{"compound": "tetragonal Ag2CdSiTe4", "space_group": "I-42m", "system": "Cd_Ag, at the defect's most favorable μ limit", "method": "r²SCAN+rVV10 with HSE06 band edges", "formation energy with Fermi level at valence band top (charge +1) [eV]": -0.08, "formation energy with Fermi level at valence band top (charge 0) [eV]": 1.02}
{"compound": "monoclinic Br8CsFe2Li", "space_group": "C2/m", "method": "r²SCAN+U+rVV10", "mean Bader charge (Cs) [e]": 0.88, "mean Bader charge (Li) [e]": 0.91, "mean Bader charge (Fe) [e]": 1.43, "mean Bader charge (Br) [e]": -0.58}
{"compound": "tetragonal GaMnRuV", "space_group": "P4mm", "method": "DFT (r2SCAN)", "mean interband ε2 from 800 to 2500 nm": 22}
{"compound": "hexagonal AgPoRb", "space_group": "P6_3/mmc", "method": "r²SCAN+rVV10", "states at Fermi level with spin-orbit coupling [per eV per atom]": 0.001}